r2SCAN run on trigonal RbCsSeF6 (P3m1) finished: hull distance = 4 meV/atom, crystal binding energy relative to isolated atoms = 3.42 eV per atom, mass density = 4.27 g/cm^3
r²SCAN+rVV10 run on Im-3m Na(100) on Fm-3m RbH(100) finished: minimum interfacial distance = 2.49 Å, potential step due to the interface dipole = 1.45 eV
r2SCAN run on trigonal Cd2MgAs2 (P-3m1) finished: volume per atom = 22 Å3/atom
r2SCAN run on tetragonal FeMn2Ta3 (P4/mmm) finished: DOS at the Fermi level = 0.57 per eV per atom